{"compound": "Mg2Pd3Sb", "space_group": "No. 164", "system": "under biaxial strain of -1.2% in the (0001) plane", "method": "HSEsol", "volume [Å³ per atom]": 15.9}
{"compound": "Hg2BrI", "space_group": "No. 101", "system": "in the unit cell of Au2BrI", "method": "r2SCAN+D3(BJ)", "mean distance to the nearest neighbour [Å]": 2.852, "mean distance from the Hg site to its 2 nearest neighbours [Å]": 2.880}
{"compound": "La2AgZn16", "space_group": "R3m", "method": "r²SCAN", "states at the Fermi level per eV per atom of its element (La 5d)": 0.90, "states at the Fermi level per eV per atom of its element (La 4f)": 0.10, "states at the Fermi level per eV per atom of its element (Ag 4d)": 0.038, "states at the Fermi level per eV per atom of its element (Zn 3d)": 0.006}
{"compound": "Sc2RhZn", "space_group": "Pmma", "method": "r²SCAN", "absorption of a small sphere in water (400 to 700 nm) [μm²/μm³]": 21, "absorption of a small sphere in water (700 to 1350 nm) [μm²/μm³]": 6.6}
{"compound": "Fe3As", "space_group": "Pm-3n", "method": "SOGGA", "volume [Å³ per atom]": 11.5}
{"compound": "MgMnTeO6", "space_group": "No. 163", "method": "r2SCAN+U", "rms displacement at 298 K (Mg, c) [Å]": 0.077, "rms displacement at 298 K (Mg, perpendicular to c) [Å]": 0.080, "rms displacement at 298 K (Mn, c) [Å]": 0.065, "rms displacement at 298 K (Mn, perpendicular to c) [Å]": 0.053, "rms displacement at 298 K (Te, c) [Å]": 0.062, "rms displacement at 298 K (Te, perpendicular to c) [Å]": 0.050}
{"compound": "KSn2P2", "space_group": "No. 166", "method": "r2SCAN+rVV10", "mean Bader charge (K) [e]": 0.76, "mean Bader charge (Sn) [e]": 0.67, "mean Bader charge (P) [e]": -1.05}
{"compound": "Pd2PtBi2", "space_group": "No. 166", "method": "r²SCAN", "plasma frequency [eV]": 6.10, "rms Fermi velocity [×10⁵ m/s]": 8.47, "resistivity times mean free path [×10⁻¹⁶ Ω m²]": 11.5, "lowest plasma frequency [eV]": 5.45, "highest plasma frequency [eV]": 6.41, "resistivity times mean free path along best axis [×10⁻¹⁶ Ω m²]": 10.4}
{"compound": "Mg2Au", "space_group": "No. 129", "system": "(111) surface", "method": "r²SCAN", "work function [eV]": 3.96}
{"compound": "MnFe4Co2Pd", "space_group": "No. 131", "method": "HSE", "density of states within about 0.4 eV of the Fermi level [states/eV per atom]": 0.305, "spin polarisation near the Fermi level [%]": -24.51, "largest spin moment on one atom [μB]": 3.909}
{"compound": "Y3Ni2Al6", "space_group": "Im-3m", "method": "r²SCAN", "interband ε2 (0.5 eV)": 53, "interband ε2 (0.75 eV)": 58, "interband ε2 (1 eV)": 33, "interband ε2 (1.25 eV)": 35, "interband ε2 (1.5 eV)": 33, "interband ε2 (2 eV)": 21}
{"compound": "FeCo2PtNi4", "space_group": "No. 47", "method": "GGA-PBEsol", "longitudinal speed of sound in a polycrystal [km/s]": 5.795, "transverse speed of sound in a polycrystal [km/s]": 3.124, "elastic Debye temperature [K]": 464.7}